* AlAsGa<sub>2</sub>Te<sub>3</sub> (Cm): r²SCAN cell volume V 405.0 Å³, number of atoms in the cell 14, volume per atom 28.93 Å³
* Ir<sub>5</sub>Pd<sub>2</sub>W (Fmmm): GGA-PBEsol conventional cell volume 457.1 Å³, number of formula units Z 4
* rutile (titania): r²SCAN conventional cell volume (Z = 2) 62.40 Å³
* K<sub>4</sub>(CO<sub>3</sub>)<sub>2</sub>·3H<sub>2</sub>O (C2/c): r2SCAN+rVV10 cell volume V (84 atoms) 964.3 Å³, volume per atom 11.48 Å³
* VPdIr4 (C2/m): HSE volume of the conventional unit cell 166.1 Å³, number of formula units Z 2, volume per atom 13.84 Å³
* CaO<sub>6</sub>RuSr<sub>2</sub> (Fm-3m): r²SCAN (remark: not the ground state) volume of the conventional unit cell (40 atoms) 550.5 Å³
* Ca3In2Ge (Cmmm): GGA-PBEsol unit-cell volume (12 atoms) 309.2 Å³
* C<sub>17</sub>H<sub>12</sub>Br<sub>2</sub>N<sub>4</sub>O<sub>2</sub>S (P-1): r2SCAN+rVV10 unit-cell volume (76 atoms) 854.2 Å³, volume per atom 11.24 Å³
* Ga<sub>2</sub>PtSiSr (Fmm2): GGA-PBEsol volume of the unit cell (20 atoms) 391.6 Å³
* InMg<sub>2</sub> (P-62m): GGA-PBEsol unit cell volume 203.6 Å³, number of atoms in the cell 9
* Cu2NiMn3(PO4)6 (P1): r2SCAN+U unit cell volume 411.5 Å³, number of atoms in the cell 36
* AgBr<sub>5</sub>Hg<sub>2</sub> (Cm): r2SCAN+rVV10 cell volume 470.9 Å³, number of formula units Z 2
* Rh<sub>4</sub>W (I4/mmm): GGA-PBEsol cell volume V 139.5 Å³, number of atoms in the cell 10
* monoclinic benzene (C6H6) (P21/c): DFT-LDA volume of the conventional unit cell 198.3 Å³, number of formula units Z 2, volume per atom 8.262 Å³
* AgLuS<sub>2</sub> (I4<sub>1</sub>/amd): GGA-PBEsol unit cell volume 322.4 Å³, number of formula units Z 4
* Tl3AsSe3 (R3m): GGA-PBEsol cell volume V (hexagonal axes) 584.0 Å³, number of formula units Z 3, volume per atom 27.81 Å³